DFT (r2SCAN) predicts that ZrRuRhSn in F-43m has a formation energy per atom of -0.69 eV atom⁻¹.
DFT (r2SCAN) predicts that Zn2NF in Pna2_1 has an average phonon frequency of the Zn atoms of 176 cm^-1, an average phonon frequency of the N atoms of 603 cm^-1 and an average phonon frequency of the F atoms of 211 cm^-1.
r2SCAN+rVV10 gives a tetragonal Zr5Te4(110)/perovskite GdGaO3(001) stack a minimum interfacial distance of 1.97 Å and an interfacial dipole of 0.36 eV.
DFT (r2SCAN) predicts that FeBe3 in I4/mmm (no spin) has a V/N of 8.2 Å^3/atom.
r2SCAN+rVV10 shifted to the HSE06 gap predicts that C14H12O8SZn in P2/c has an index of refraction along b at a wavelength of 589 nm of 1.75, a n (λ = 589 nm, E at 45° to c) of 1.84 and a refractive index at 589 nm in a direction 19° from the a axis of 1.92.
r2SCAN with HSE06 band edges predicts that Cl on O's site in Ca4Ta2O9 in P21/c (site 4e at 0.17 0.17 0.55) (remark: further charges may be stable) has a transition level ε(+/0) measured from the VBM of 4.81 eV and a transition level ε(+/0) measured down from the CBM of 0.77 eV.
PET-OMat-S (machine-learned potential) gives Ga4AlN2As3 in R3m a frequency of the lowest Γ-point optical mode (negative values denote imaginary frequencies) of 43.54 cm^-1.
DFT (r2SCAN) gives Zr4Ir2Co in R-3m (at 4 GPa) a V/N of 18.9 Å^3/atom.
hybrid DFT (HSE06) predicts that Na2Pt in Fm-3m has a formation energy per atom of 0.01 eV atom⁻¹.
DFT (r2SCAN) gives CoNi4Pd3 in I4/mmm a ρλ figure of merit along the worst transport axis of 9.43 ×10⁻¹⁶ Ω m² and a transport spin polarization of 24 %.
DFT (r2SCAN) gives LiNi6Si6 in P6/mmm a ρλ figure of merit along the worst transport axis of 41.8 ×10⁻¹⁶ Ω m².
DFT (PBEsol) gives a neutral vacant potassium site (site 2 of 2) in K2SnHfSe4 in P2/m (32-atom cell, from the pure elements) (remark: doubtful) an E_f of 1.56 eV.
DFT (r2SCAN) gives ordered VW1.5Mo0.5 in C2/m a shear modulus of 109 GPa, a Young's modulus of 287 GPa, a Poisson ratio (ν) of 0.32, a mass per unit volume of 13.9 g/cm³, a bulk modulus of 269 GPa and a universal elastic anisotropy index of 0.31.
r2SCAN+rVV10 predicts that CaLa2As3 in P-3m1 has a CIELAB lightness L* of 55, a redness (a*) of 6, a CIE b* of -6 and a C* value in CIELAB color space of 8.
DFT (r2SCAN) predicts that TiMoNi6 in Pmm2 has a real part of the dielectric constant at a wavelength of 633 nm of 4.4 and an ε_2 at 633 nm of 38.
DFT (r2SCAN) gives Ti2FeRh in P4/mmm a shear modulus of 77.2 GPa, a Young's modulus of 202 GPa, a Poisson ratio (ν) of 0.31, a mass per unit volume of 7.55 g/cm³, a bulk modulus of 174 GPa and a universal elastic anisotropy index of 0.06.